Formula, Symmetry, Theory, Cell volume (Z = 2) [Å³]
Cs₂Ag₂GeS₄, Pccm, r2SCAN meta-GGA, 521.1